Compound	Space group	Functional	Result
Pd3Au3Ga2	P-62m	r²SCAN	mean Bader basin volume (Pd) 15.9 Å³; mean Bader basin volume (Au) 18.6 Å³; mean Bader basin volume (Ga) 11.6 Å³
HfCrCo	Imma, no. 74	r²SCAN	mean Bader basin volume (Hf) 14.3 Å³; mean Bader basin volume (Cr) 13.4 Å³; mean Bader basin volume (Co) 15.6 Å³